Mg₆PtIn₃ (Pnnm) by r²SCAN → width of the photon-energy range with hyperbolic dispersion 0.00 eV, absorptive part ε2 of the interband dielectric function averaged from 800 to 2500 nm 71
Zr₃O₅Se (R-3m) by r2SCAN+rVV10 → cell volume per atom 13.2 Å³/atom
MgIr4Al3 (P4/mmm) by r²SCAN → small-sphere absorption in water over the 400–700 nm range 17 μm²/μm³, small-sphere absorption in water over the 700–1350 nm range 9.0 μm²/μm³
CsCo₂PuCl₈ (R32) by r2SCAN+U → average Bader volume of Cs 39.8 Å^3, average Bader volume of Co 13.0 Å^3, average Bader volume of Pu 22.3 Å^3, average Bader volume of Cl 33.3 Å^3
C18H16N4O (C2/c) by r2SCAN+rVV10 → m*_DOS (electrons) 11 m_e, effective conduction band density of states (300 K) 9.7e+20 per cm³, energy distance from the lowest conduction band to the next 0.00 eV, mh 3.6 m_e, density of states effective mass of holes 8.6 m_e, effective density of states at the valence band edge at room temperature 6.4e+20 per cm³
Ca3Ag2Au4 (C2/m) by r²SCAN → reflectance at 450 nm 58 %, reflectance at 550 nm 62 %, reflectance at 633 nm 58 %, reflectance at 650 nm 57 %
Fm-3m HfN(100) on Pm-3m Ni3Si(110), fit 3 by r2SCAN+rVV10 → work of separation (WoS) 3.59 J/m², smallest cross-interface atomic separation 1.87 Å, work function of HfN minus that of Ni₃Si -2.24 eV
AgBiTe₂ (R-3m) by PET-OMAD-S (machine-learned potential) → K0 50 GPa
RbAgHgSe₂ (C2/m) by r2SCAN+rVV10 → Vzz(Rb) -3.08 ×10²¹ V/m², Rb quadrupolar asymmetry parameter ηQ 0.07, magnitude of CQ(Rb) 9.93 MHz, highest-frequency Rb NQR line 4.97 MHz, Vzz(Ag) 12.9 ×10²¹ V/m², Ag quadrupolar asymmetry parameter ηQ 0.09
In₂Ga₃P₄Sb (R3m) by PET-MAD-S 1.6 (machine-learned potential) → cell volume per atom 24.1 Å³/atom
RhSF (P3m1), rhodium interstitial (Rhᵢ) by r2SCAN+rVV10 with HSE06 band edges → E_ZPL (electron capture, initial charge +2) 1.17 eV, relaxation energy for electron capture in charge state +2 0.10 eV, free-to-bound emission peak (radiative electron capture, initial q = +2) 1.07 eV, FWHM at room temperature of the luminescence from electron capture by a centre of charge +2 0.17 eV
BeHF (I2₁2₁2₁), -3% (100) biaxial strain, out-of-plane dimension fixed by PBEsol → minimum optical phonon frequency ω_min at the Γ point (imaginary modes negative) 130.4 cm-1, mean electronic dielectric constant ε∞ 2.225, static refractive index n(0) averaged over directions 1.492